Simulation summary

* NiTiSi$_2$ (Pmn2$_1$, #31): PBEsol unit cell volume 101.5 Å³, number of formula units Z 2
* Hf$_2$N$_2$Se (P6$_3$/mmc, #194): r2SCAN unit cell volume 149.3 Å³, number of atoms in the cell 10, volume per atom 14.93 Å³
* WIrRu2O8 (P2/m): PET-OMat-S (machine-learned potential) unit cell volume (12 atoms) 133.4 Å³
* Ba$_2$NaIO$_6$ (Fm$\bar{3}$m, #225): HSE06 unit cell volume 581.6 Å³, number of atoms in the cell 40
* CsSb$_4$O$_6$Cl (P6/mmm, #191): HSE06+D3 unit cell volume (Z = 1) 269.3 Å³
* SnAgRbCl$_6$ (P312, #149): LDA unit cell volume 263.3 Å³, number of atoms in the cell 9, volume per atom 29.26 Å³
* NbW$_2$C$_2$Si (Cm, #8): rev-vdW-DF2 (remark: doubtful: the cell isn't fully relaxed) unit cell volume (Z = 2) 150.1 Å³
* Pd$_2$NbYSe$_5$ (P1, #1): r2SCAN+rVV10 unit cell volume (72 atoms) 1653 Å³
* NbLi$_3$S$_4$ (I$\bar{4}$2m, #121): HSE06 unit cell volume 347.5 Å³, number of formula units Z 2
* platinum: PBE unit cell volume (4 atoms) 62.76 Å³, volume per atom 15.69 Å³
* PdTiZr (P4/nmm, #129): r2SCAN+SOC unit cell volume (6 atoms) 107.9 Å³
* Hf3CN2 (P-3m1): LDA unit cell volume (6 atoms) 68.59 Å³, volume per atom 11.43 Å³
* Mg$_2$SSe (P3m1, #156): r2SCAN unit cell volume 389.3 Å³, number of atoms in the cell 16
* Cu$_2$CsI$_3$ (Cmcm, #63): r2SCAN+rVV10 unit cell volume 813.4 Å³, number of formula units Z 4
* ScHfZr3 (Cm): PBEsol unit cell volume 221.3 Å³, number of formula units Z 2
* Bi$_4$RuMo (P2$_1$2$_1$2, #18): r2SCAN+rVV10 unit cell volume 300.7 Å³, number of formula units Z 2